Calculated properties

r²SCAN predicts that K2NiF4-type Rb₂MgF₄ (at 300 K) has a cubic forces at classical thermal displacements percent of harmonic of 21, a four phonon percent of heat carrying phonons scattering of 10 and a tunnelling percent of conductivity of 7.
HSE predicts that InTa(PO4)2(SO4) (Cc) has a calculated least direct gap of 5.08 eV, a calculated band gap with spin-orbit coupling of 5.03 eV and a calculated least direct gap with spin-orbit coupling of 5.03 eV.
r2SCAN+rVV10 gives a CaTi₂O₄(001)/InGaN₂(010) [wurtzite (10-10)] junction a shortest distance across of 1.80 Å and an interface dipole of -1.15 eV.
r²SCAN gives HfTa3C2 (P3m1) a volume of 14.3 Å³/atom.
r²SCAN gives Ba8Au3Si43 (R32) a states at the Fermi level of 0.37 per eV per atom.
r2SCAN+rVV10 gives the lithium plutonium iodide LiPuI₄ (P2/m, monoclinic) a magnetic moment of 0.00 μB/atom.
r2SCAN+U predicts that Cu₆IrO₈Cl (Fm3̄m, cubic) has a nearest neighbours (Cu–O) of 1.92 Å, a nearest neighbours (Ir–O) of 2.11 Å and a nearest neighbours (Cu–Cl) of 3.20 Å.
r2SCAN+rVV10 shifted to the HSE06 gap predicts that RbScGeS₄ (P2₁/m, monoclinic) has a calculated onset above band gap of 0.40 eV, an onset of direct absorption at 10 per μm of 3.82 eV, a direct absorption at 589 nm of 0.00 per μm and an efficiency of an ideal solar cell 0.5 μm thick by direct absorption of 3.1 %.
r²SCAN gives β-NbPd₃ an elastic constant (C44) of 78.0 GPa, an elastic constant (C55) of 79.8 GPa and an elastic constant (C66) of 64.1 GPa.
r²SCAN gives Sc4MnPt5 (P4/mmm) an interband ε2 (3 eV) of 4.1 and an interband ε2 (5 eV) of 17.
r2SCAN+rVV10 gives dicesium chromium tetrachloride (I4/mmm, tetragonal) a site moments (Cr) of 3.49 μB.
r2SCAN+rVV10 gives La₄SnSbO (Cmcm, orthorhombic) a bulk modulus of 61 GPa.